Calculated properties

We ran DFT-r2SCAN on cesium hafnium selenide (Cs₂HfSe₃) (Cmcm) and found that its volume of the conventional unit cell (Z = 4) is 902.4 Å³.
When ordered LiBiSe₁.₅S₀.₅ (Imm2) is calculated with PET-MAD-S 1.6 (machine-learned potential), the volume of the conventional unit cell is 380.7 Å³ and the number of atoms in the cell is 16.